Computed values

At the r²SCAN + spin-orbit coupling level, LaPb2RbCl8 (Pmmm) shows a hole-band spin splitting of 0.00 meV, a linear-in-k valence-band spin-splitting parameter of 0.00 eV Å, a spin splitting of the conduction band of 0.00 meV and a linear spin-splitting coefficient of the conduction band of 0.00 eV Å.